r²SCAN+SOC predicts that PtHg2Zn3 (P4/mmm) has a unit cell volume of 101.3 Å³ and a number of atoms in the cell of 6.